At the HSE06 level, RbScGeBr₂Cl₄ [C2, No. 5] (remark: doubtful: it includes the strain energy of another functional's geometry) shows an energy of mixing from RbScGeCl6 and RbScGeBr6 in the P312 structure of -0.837 meV/atom.